Simulation summary

Within DFT (r2SCAN), PdAs2 [C2/c] (temperature: 300) is found to have a lattice thermal conductivity along [001] at room temperature obtained by solving the BTE with r2SCAN force constants of 28.51 W/m-K.

Within r2SCAN with HSE06 band edges, O vacancy in Bi14Mo5O36 [C2] (site 4c at 0.12 0.78 0.02) (remark: further charges may be stable) is found to have a number of unpaired electrons per defect of charge +2 of 0.00 and a number of unpaired electrons per defect of charge +1 of 1.

Pt5Ni3 [I-4m2] was studied in DFT (PBEsol), where its electronic density of states near the Fermi level (within about 0.2 eV) equals 1.650 states/eV per atom, its spin polarization near the Fermi level equals -38.83 % and its max. atomic spin moment ms equals 0.678 μB.

Within DFT (r2SCAN), Sc3PtGa3 [C2/m] is found to have a closest Pt–Ga contact distance of 2.48 Å, a dNN(Ga–Ga) of 2.52 Å, a closest Sc–Ga contact distance of 2.85 Å and a closest Sc–Pt contact distance of 2.86 Å.

GaSiHS [Pnma] was studied in DFT (r2SCAN), where its bulk modulus equals 28 GPa.

Within r2SCAN+rVV10 shifted to the HSE06 gap, K2LiAsBr6 [R-3] is found to have a long-wavelength refractive index of 2.11, an ε_inf of 4.44, an index of refraction n for 589 nm light of 2.24, a birefringence in the long-wavelength limit of 0.001, a 589 nm birefringence of 0.013 and an Abbe's number of 10.

Within hybrid DFT (HSE06), CdAuS2 [C2/m] is found to have a theoretical smallest direct gap of 1.55 eV.

Within DFT (r2SCAN), Ti5TaC5O [C2/m] is found to have a mass density of 6.70 g cm⁻³, an energy of cohesion of 7.33 eV atom⁻¹ and a DOS at EF of 0.293 per eV per atom.